β-yttrium disilicate(111) (space group C2/m), O-terminated, with YO beneath, from the bulk band edges by HSE -> CBM depth below vacuum 0.80 eV
Co3(BO3)2 (space group Pnnm), (001) surface, ending in Co over 2 O, from the bulk band edges by HSE -> CBM depth below vacuum 1.91 eV
zinc bromide(110) (space group I-42d), 6.1 Å film by SOGGA -> CBM depth below vacuum 3.61 eV
Ta2Ba3O8(0001) (space group R-3m), Ba-terminated, with 3 O beneath, from the bulk band edges by r²SCAN -> CBM depth below vacuum -0.46 eV
Cu3Sr2O4Cl2(103) (space group I4/mmm), Cu-terminated, with O2Cl beneath, from the bulk band edges by r²SCAN -> CBM depth below vacuum 3.57 eV
manganese hexafluorotitanate(110) (space group Fm-3m), terminated by 2 F, with MnTiF2 beneath, from the bulk band edges by r2SCAN+U -> CBM depth below vacuum 4.81 eV
Cs2SiAs2(110) (space group Ibam), Cs-terminated, with As beneath, from the bulk band edges by r2SCAN+rVV10 (remark: The ionisation energy lies outside the usual range, so it may be wrong) -> CBM depth below vacuum 0.20 eV
potassium monophosphide(100) (space group P2_12_12_1), 12.0 Å film by r²SCAN -> CBM depth below vacuum 2.40 eV